Crystal & Functional & Remark & Result \\
\hline
a-Ta₂O₅-TiO₂ (39.9 mol% Ta₂O₅, balance TiO₂) & r2SCAN+rVV10 & a learned potential made the glass & cv (harmonic, 100 K) 0.152 J g⁻¹ K⁻¹; cv (harmonic, 150 K) 0.230 J g⁻¹ K⁻¹; cv (harmonic, 200 K) 0.292 J g⁻¹ K⁻¹; cv (harmonic, 250 K) 0.339 J g⁻¹ K⁻¹; cv (harmonic, 300 K) 0.374 J g⁻¹ K⁻¹; cv (harmonic, 400 K) 0.420 J g⁻¹ K⁻¹ \\
amorphous Al82Ti13Ta5 oxide & r2SCAN+rVV10 & a learned potential made the glass & cv (harmonic, 100 K) 0.198 J g⁻¹ K⁻¹; cv (harmonic, 150 K) 0.350 J g⁻¹ K⁻¹; cv (harmonic, 200 K) 0.483 J g⁻¹ K⁻¹; cv (harmonic, 250 K) 0.593 J g⁻¹ K⁻¹; cv (harmonic, 300 K) 0.678 J g⁻¹ K⁻¹; cv (harmonic, 400 K) 0.795 J g⁻¹ K⁻¹ \\
a-Si₀.₆H₀.₂₁N₀.₁₉ (2.312 g/cc) & r2SCAN+rVV10 & a learned potential made the glass & cv (harmonic, 500 K) 0.994 J g⁻¹ K⁻¹; cv (harmonic, 600 K) 1.05 J g⁻¹ K⁻¹ \\
amorphous C54H46 at 1.783 g/cm³ & r2SCAN+rVV10 & a learned potential made the glass & cv (harmonic, 500 K) 1.75 J g⁻¹ K⁻¹; cv (harmonic, 600 K) 2.02 J g⁻¹ K⁻¹ \\